Computed values

Task: estimate the r²SCAN result for Pr3RuO7 (Amm2).
Answer: T$_N$ (without 4f moments) 22 K, mean-field ordering temperature excluding 4f moments 41 K, θ$_{CW}$ without 4f moments -7.7 K, width of the magnon spectrum 9.8 meV, highest magnon speed 2.7 km/s and min. magnon speed 1.4 km/s

Task: estimate the r²SCAN+U result for sodium silver plutonium chloride (NaAgPuCl$_6$) (P$\bar{3}$1c, #163).
Answer: heat of formation -1.74 eV atom⁻¹

Task: estimate the r²SCAN result for the (10-14) surface of ilmenite-type MgGeO3 (R-3).
Answer: specific surface energy 1.39 J/m²

Q: What does HSE06 give for iridium palladium arsenide (IrPdAs) (P4/nmm, #129)?
A: The calculated electronic band gap is 0.00 eV.

Task: estimate the r²SCAN result for ZrTiZnGa (I-4m2).
Answer: nearest-neighbour bond length d(Ti–Zn) 2.86 Å, nearest-neighbour bond length d(Zr–Ga) 2.86 Å and nearest-neighbour bond length d(Zr–Zn) 2.86 Å

Q: What does HSE06 give for barium tin oxide (BaSnO$_3$) (Pm$\bar{3}$m, #221)?
A: The electronic band gap calculated with SOC is 2.59 eV.
Experimentally, BaSnO3 (Pm-3m) has a band gap of 3.1 eV (perovskite).

Task: estimate the LDA result for magnesium lead tin selenide (MgPb$_2$SnSe$_4$) (C2/m, #12) (at 2 GPa).
Answer: average volume per atom 24.4 Å^3/atom

Q: What does PBEsol give for manganese iridium cobalt germanide (MnIrCoGe) (F$\bar{4}$3m, #216) (at 9 GPa)?
A: The average volume per atom is 12.3 Å^3/atom.

Task: estimate the r²SCAN result for Gd2InGe2 (P4/mbm).
Answer: magnetic moment 0.00 μB per atom

Q: What does r²SCAN+rVV10 give for the (010) Mg1 Mo2 O12 Ta2 Ti1 surface (Cmmm, #65)?
A: The E$_{vac}$ − E$_F$ is 4.35 eV.

Q: What does PET-OMATPES (a learned potential that was trained on r²SCAN), at its own relaxed structure and not DFT's give for K2SiO3 (P21/c)?
A: The heat of formation is -2.55 eV atom⁻¹.
As measured, K2SiO3 (phase not stated) has a formation enthalpy of -365.9 kcal/mol, or -2.644 eV/atom (298 K).

Task: estimate the MACE-MPA-0 (machine-learned potential) result for silver lead bromide (Ag$_2$PbBr$_4$) (C2/m, #12) (-0.75% biaxial strain in the (010) plane).
Answer: lowest optical-branch frequency at the BZ center (negative for an imaginary mode) 16.16 1/cm

Q: What does LDA give for ZrGaAl2 (I4/mmm)?
A: The DOS within ~0.2 eV of E$_F$ is 0.309 states/eV per atom and the average band velocity magnitude at E$_F$ is 6.596 10⁵ m/s.

Q: What does r²SCAN give for As1 Ge15 Mo1 Si31 Sn16 (P1, #1)?
A: The calculated electronic band gap is 0.37 eV.

Task: estimate the r²SCAN+rVV10 result for Y6SbP2Te3 (C2/m).
Answer: shear elastic modulus 46.4 GPa, Young modulus 115 GPa, Poisson ratio (ν) 0.24, density ρ 5.65 g/cc, bulk modulus under hydrostatic loading 72.7 GPa and A$_U$ 0.84

Q: What does PET-OMat-S+D3(BJ) (machine-learned potential) give for Be2 Cd2 S3 Se1 (R3m, #160) (remark: without LO-TO splitting)?
A: The maximum zone-center phonon frequency (no LO-TO splitting) is 623 1/cm.